Q: What does r2SCAN shifted to the HSE06 gap give for the gold chromium sulfide AuCrS2 [R3m]?
A: The refractive index at long wavelengths is 3.24, the electronic permittivity is 10.5, the refractive index at 589 nm is 3.99, the birefringence at long wavelengths is 0.333, the birefringence at 589 nm is 0.638 and the onset of direct absorption at 1 per μm is 2.25 eV.

Task: estimate the r2SCAN shifted to the HSE06 gap result for 6H-BaTcO$_{3}$ [P6$_{3}$/mmc, #194].
Answer: refractive index at long wavelengths 2.50, electronic permittivity 6.25, refractive index at 589 nm 2.71, birefringence at long wavelengths 0.155, birefringence at 589 nm 0.209 and Abbe number 7.1

Q: What does r2SCAN+U shifted to the HSE06 gap give for Mg2Mn(PO4)2 [P21/c]?
A: The refractive index at long wavelengths is 1.57, the electronic permittivity is 2.47, the refractive index at 589 nm is 1.58, the birefringence at long wavelengths is 0.017, the birefringence at 589 nm is 0.017 and the Abbe number is 73.

Task: estimate the r2SCAN+rVV10 shifted to the HSE06 gap result for In(SeH)Se [Cc, #9].
Answer: refractive index at long wavelengths 2.38, electronic permittivity 5.69, refractive index at 589 nm 2.58, birefringence at long wavelengths 0.102, birefringence at 589 nm 0.154 and onset of direct absorption at 1 per μm 2.23 eV